At the r2SCAN meta-GGA level, MnCo2InN (space group P4/mmm, #123) (remark: doubtful) shows a unit cell volume of 59.20 Å³ and a number of atoms in the cell of 5.
According to PET-OMat-S (machine-learned potential), CaGeSi (space group R3m) has a cell volume V (hexagonal axes, Z = 3) of 211.4 Å³.
At the r2SCAN meta-GGA level, RbPb2O4 (space group P2/m, #10) shows a unit cell volume (Z = 1) of 139.6 Å³.
According to r2SCAN meta-GGA, NiSbP (space group P21/c) has a unit cell volume of 207.4 Å³ and a number of formula units Z of 4.
At the PET-MAD-S 1.6 (machine-learned potential) level, Rb2GeClI3 (space group Immm, #71) shows a volume of the conventional unit cell of 569.5 Å³, a number of formula units Z of 2 and a volume per atom of 40.68 Å³.
At the DFT (PBE) level, body-centered tetragonal Sn (space group I4/mmm, #139) (remark: doubtful) shows a unit cell volume (2 atoms) of 55.84 Å³ and a volume per atom of 27.92 Å³.
At the r2SCAN meta-GGA level, ReIr (space group P-6m2, #187) shows a volume of the unit cell of 28.66 Å³ and a number of formula units Z of 1.
At the DFT (PBEsol) level, Sc4CS3 (space group Cmmm, #65) shows a unit-cell volume of 255.4 Å³, a number of formula units Z of 2 and a volume per atom of 15.96 Å³.
According to PBE+D3, ordered Mg0.25Zn0.75S0.5Se0.5 (space group P3m1, #156) has a cell volume V (8 atoms) of 174.6 Å³ and a volume per atom of 21.83 Å³.
At the r2SCAN meta-GGA level, CuIn2Ge2N5 (space group Pmmm, #47) shows a unit cell volume of 130.0 Å³, a number of formula units Z of 1 and a volume per atom of 13.00 Å³.
At the DFT (PBEsol) level, Na2CaMgAs2 (space group P-4m2, #115) shows a unit cell volume of 154.2 Å³, a number of atoms in the cell of 6 and a volume per atom of 25.70 Å³.
At the SG4 level, Pb3ZnSSe3 (space group Cm, #8) shows a unit cell volume (Z = 2) of 425.9 Å³.
According to DFT (PBEsol), CsRb3H4Se4 (space group P1) has a volume of the unit cell (12 atoms) of 351.3 Å³ and a volume per atom of 29.28 Å³.
According to DFT (PBEsol), MgZnGeS4 (space group I-4, #82) has a unit cell volume of 296.9 Å³ and a number of formula units Z of 2.
According to MACE-MPA-0 (machine-learned potential), LiSrTlCl6 (space group P312, #149) has a unit-cell volume of 258.9 Å³ and a number of formula units Z of 1.
According to DFT (PBE), rock-salt CaS (space group Fm-3m, #225) has a conventional cell volume (8 atoms) of 188.4 Å³.
According to optB88-vdW, hcp Os has a unit cell volume of 28.72 Å³ and a number of atoms in the cell of 2.
According to Buckingham (force field), anatase (TiO2) has a volume of the conventional unit cell of 136.0 Å³, a number of atoms in the cell of 12 and a volume per atom of 11.34 Å³.
At the r2SCAN meta-GGA level, ZrW2Si2 (space group P4/mbm) shows a volume of the conventional unit cell (Z = 2) of 156.3 Å³.
At the r2SCAN meta-GGA level, Pd2As (space group Cmc21, #36) shows a conventional cell volume (24 atoms) of 375.6 Å³.
According to rev-vdW-DF2, NbMoTe4 (space group Cm, #8) has a unit cell volume of 325.1 Å³ and a number of formula units Z of 2.
According to MACE-MPA-0 (machine-learned potential), HgMg3Te4 (space group P-43m, #215) has a unit cell volume of 282.6 Å³ and a number of formula units Z of 1.
According to r2SCAN0, MgAgGaS3 (space group Cm, #8) has a conventional cell volume of 262.2 Å³ and a number of atoms in the cell of 12.
At the WC level, CaZnSi2N4 (space group I-4, #82) shows a volume of the conventional unit cell (Z = 2) of 179.8 Å³.